According to r2SCAN, ordered Ga1.75Al0.25O3 (space group P-1, triclinic) (600 K) has a frequency below which heat is carried (50%) of 71 cm-1 and a frequency below which heat is carried (90%) of 160 cm-1.
At the r2SCAN level, FeSi4P4 (space group P1, triclinic) (600 K) shows a frequency below which heat is carried (50%) of 110 cm-1 and a frequency below which heat is carried (90%) of 207 cm-1.
At the r2SCAN level, open-framework silicon (Si24) (space group Cmcm, orthorhombic) (600 K) shows a frequency below which heat is carried (50%) of 85 cm-1 and a frequency below which heat is carried (90%) of 213 cm-1.
According to r2SCAN, NaMgAs (space group P4/nmm, tetragonal) (300 K) has a frequency below which heat is carried (50%) of 61 cm-1 and a frequency below which heat is carried (90%) of 265 cm-1.
According to r²SCAN+rVV10, CuIn5Se8 (space group F-43m, cubic) (300 K) has a frequency below which heat is carried (50%) of 24 cm-1 and a frequency below which heat is carried (90%) of 68 cm-1.
At the r2SCAN level, MgBeSi2As4 (space group I-4) (at 300 K) shows a frequency below which heat is carried (50%) of 63 cm-1 and a frequency below which heat is carried (90%) of 130 cm-1.
According to r²SCAN+rVV10, Sr3AlP3 (space group Pnma, orthorhombic) (300 K) has a frequency below which heat is carried (50%) of 50 cm-1 and a frequency below which heat is carried (90%) of 141 cm-1.
According to r²SCAN+rVV10, CdIn2SnAs4 (space group I-42m, tetragonal) (600 K) has a frequency below which heat is carried (50%) of 30 cm-1 and a frequency below which heat is carried (90%) of 78 cm-1.
At the r2SCAN level, Rb2Al2Sb2O7 (space group P-3m1, trigonal) (600 K) shows a frequency below which heat is carried (50%) of 54 cm-1 and a frequency below which heat is carried (90%) of 202 cm-1.
According to r2SCAN, Y3MnAlS7 (space group P63) (at 300 K) has a frequency below which heat is carried (50%) of 42 cm-1 and a frequency below which heat is carried (90%) of 97 cm-1.
According to r2SCAN, Ca3Y2Si3O12 (space group Ia-3d, cubic) (600 K) has a frequency below which heat is carried (50%) of 59 cm-1 and a frequency below which heat is carried (90%) of 295 cm-1.
According to r2SCAN, InAlO3 (space group Pnma) (at 600 K) has a frequency below which heat is carried (50%) of 79 cm-1 and a frequency below which heat is carried (90%) of 403 cm-1.
At the r²SCAN+U level, Mo(PO4)F (space group C2/m, monoclinic) (300 K) shows a frequency below which heat is carried (50%) of 77 cm-1 and a frequency below which heat is carried (90%) of 203 cm-1.
According to r2SCAN, LiZnPO4 (lithium zinc phosphate) (space group Pna21, orthorhombic) (600 K) has a frequency below which heat is carried (50%) of 48 cm-1 and a frequency below which heat is carried (90%) of 91 cm-1.
According to r2SCAN, Y2CSe (space group R3m, rhombohedral) (300 K) has a frequency below which heat is carried (50%) of 95 cm-1 and a frequency below which heat is carried (90%) of 163 cm-1.
At the r²SCAN+rVV10 level, BaZnTiSe4 (space group P4/nbm) (at 600 K) shows a frequency below which heat is carried (50%) of 34 cm-1 and a frequency below which heat is carried (90%) of 97 cm-1.